Computed values

[r²SCAN+rVV10] TaFeCoPb in F-43m (remark: another spin order may be lower): net magnetic moment = 2.11 μB per formula unit
[DFT-r2SCAN] Dy5Au2Sb in #140 (remark: 4f moments left out): net magnetisation per formula unit = 0.00 Bohr magnetons
[r²SCAN+rVV10] IrSb3 in Im-3: total spin moment = 0.00 μB per formula unit
[DFT-r2SCAN] TiFe4Al in #216: magnetic moment = 7.07 μB/formula unit
[DFT-r2SCAN] Tc2B2C in #194: net magnetic moment = 0.00 μB per formula unit
[DFT-PBE] PbRuO3S in #38 (remark: another spin order may be lower): magnetic moment per formula unit = 1.39 μB
[r²SCAN+rVV10] Ti2Ta3C4S in #164: total spin moment = 0.00 μB per formula unit
[DFT (LDA)] CsFe2As2 in #139 (remark: other calculations of this phase find no net moment): net magnetisation per formula unit = 1.59 Bohr magnetons
[r²SCAN+rVV10] scheelite-type BaWO4 in #88: magnetic moment = 0.00 μB/formula unit
[DFT-r2SCAN] Ag3Ge5As4P2 in #121: magnetic moment per formula unit = 0.00 μB
[OFR2] CoPdPt7 in #42 (remark: another spin order may be lower): net magnetisation per formula unit = 3.54 Bohr magnetons
[DFT-PBE] ReMn2Cu3Al6 in #12 (remark: another spin order may be lower): total spin moment per formula unit = 4.99 μB
[DFT-r2SCAN] ZrPdGe in Pnma: magnetic moment per formula unit = 0.00 μB
[DFT-PBE] V6GeAl in #200: total spin moment = 1.60 μB/formula unit
[PBE+U] ScBiFe2O6 in C2/m (remark: another spin order may be lower): magnetic moment per formula unit = 9.45 μB
[r²SCAN+U] Tl2FeSnF6 in #59: total magnetic moment per formula unit = 0.00 μB